At the r2SCAN+D3(BJ) level, AlBNP (P-6m2, #187) shows a unit cell volume (4 atoms) of 62.42 Å³.

According to CHGNet 0.3.0 (machine-learned potential), spinel cadmium aluminate (Fd-3m, #227) has a unit cell volume of 607.4 Å³, a number of atoms in the cell of 56 and a volume per atom of 10.85 Å³.

According to MACE-MPA-0 (machine-learned potential), intermetallic NbWAl (Fmm2, #42) has a unit cell volume of 589.5 Å³ and a number of atoms in the cell of 36.

At the PET-MAD-S 1.6 (machine-learned potential) level, the yttrium zinc selenide Y<sub>6</sub>ZnSe<sub>5</sub> (C2/m, #12) shows a unit cell volume of 588.2 Å³, a number of atoms in the cell of 24 and a volume per atom of 24.51 Å³.

At the PET-MAD-S 1.6 (machine-learned potential) level, In<sub>3</sub>Ga<sub>2</sub>P<sub>2</sub>Sb<sub>3</sub> (C2, #5) shows a unit cell volume of 570.1 Å³, a number of formula units Z of 2 and a volume per atom of 28.51 Å³.

According to HSE12, platinum digermanide (Pnnm, #58) has a unit cell volume of 104.5 Å³ and a number of formula units Z of 2.

At the PBE+D3(BJ) level, SnVS<sub>2</sub>Te<sub>2</sub> (P-6m2, #187) shows a unit cell volume of 135.2 Å³ and a number of formula units Z of 1.

According to PBEsol, the mercury rhodium fluoride HgRhF<sub>6</sub> (R-3, #148) has a unit cell volume (hexagonal axes, 24 atoms) of 336.9 Å³ and a volume per atom of 14.04 Å³.

At the PBEsol level, Cu2ZnGeSe2STe (P1) shows a unit cell volume (Z = 1) of 173.9 Å³.

According to PBE, double perovskite Ba<sub>2</sub>LuOsO<sub>6</sub> has a unit cell volume of 583.6 Å³ and a number of formula units Z of 4.

According to r2SCAN, CdZn<sub>4</sub>SeTe<sub>4</sub> (R3m, #160) has a unit cell volume (hexagonal axes) of 859.0 Å³ and a number of formula units Z of 3.

According to SCAN, the lithium carbide LiC (Immm, #71) has a unit cell volume (Z = 4) of 92.49 Å³.

According to PET-OMAD-S (machine-learned potential), MnP-type palladium monogermanide has a unit cell volume (8 atoms) of 126.5 Å³.

At the r2SCAN level, intermetallic VPt<sub>2</sub>Ni<sub>2</sub> (C2/m, #12) shows a unit cell volume (Z = 2) of 128.7 Å³ and a volume per atom of 12.87 Å³.

According to r2SCAN, intermetallic Ag<sub>2</sub>Cu<sub>3</sub>NiSn<sub>2</sub> (Pm, #6) has a unit cell volume (Z = 1) of 123.5 Å³.

At the r2SCAN level, Hf3B2N2 (P63/mmc) shows a unit cell volume (Z = 2) of 152.5 Å³.

According to r2SCAN, InB<sub>3</sub>P<sub>3</sub>As (Cm, #8) has a unit cell volume (16 atoms) of 246.6 Å³.

At the r2SCAN level, the aluminum zirconium nitride Al<sub>2</sub>ZrN<sub>3</sub> (Cmc2<sub>1</sub>, #36) shows a unit cell volume (Z = 4) of 280.1 Å³ and a volume per atom of 11.67 Å³.

At the PET-OMat-S (machine-learned potential) level, L10 PtZn shows a unit cell volume of 29.24 Å³ and a number of atoms in the cell of 2.

At the CHGNet 0.3.0 (machine-learned potential) level, KMo3S3 (P63/m) shows a unit cell volume of 307.9 Å³ and a number of formula units Z of 2.

At the r2SCAN level, the ytterbium ruthenium sulfide YbRuS<sub>3</sub> (Pnma, #62) shows a unit cell volume of 360.1 Å³ and a number of atoms in the cell of 20.

At the PBEsol level, the lutetium gallium oxide LuGaO<sub>3</sub> (C2/m, #12) shows a unit cell volume of 257.5 Å³ and a number of atoms in the cell of 20.

At the r2SCAN level, CePd6Bi (Fm-3m, no. 225) shows a unit cell volume of 561.6 Å³ and a number of formula units Z of 4.

According to PBEsol, ordered Rb<sub>0.5</sub>K<sub>0.5</sub>Cl (Fm-3m, #225) has a unit cell volume (16 atoms) of 445.6 Å³ and a volume per atom of 27.85 Å³.

According to PBEsol, RbNaLi2O2 (Pmn21) has a unit cell volume (12 atoms) of 188.2 Å³.

At the PBE level, NbMoCN (P3m1) shows a unit cell volume (4 atoms) of 43.13 Å³.

At the r2SCAN level, the yttrium chromium germanide Y<sub>6</sub>CrGe (Pmc2<sub>1</sub>, #26) shows a unit cell volume of 469.0 Å³ and a number of formula units Z of 2.

At the r2SCAN+rVV10 level, Cs<sub>2</sub>NaSbF<sub>6</sub> (Fm-3m, #225) shows a unit cell volume (Z = 4) of 728.8 Å³ and a volume per atom of 18.22 Å³.

According to PBEsol, the ytterbium silver mercury germanide Yb<sub>3</sub>Ag<sub>2</sub>HgGe<sub>3</sub> (Amm2, #38) has a unit cell volume of 367.0 Å³, a number of formula units Z of 2 and a volume per atom of 20.39 Å³.

At the MACE-MPA-0 (machine-learned potential) level, intermetallic Mn<sub>2</sub>AuGa (P4/mmm, #123) shows a unit cell volume (4 atoms) of 60.68 Å³.

At the r2SCAN+U+rVV10 level, WCl4 (P21/c) shows a unit cell volume of 237.7 Å³ and a number of atoms in the cell of 10.

At the r2SCAN+rVV10 level, the cadmium tin arsenide Cd<sub>2</sub>SnAs<sub>2</sub> (P-3m1, #164) shows a unit cell volume of 120.5 Å³ and a number of atoms in the cell of 5.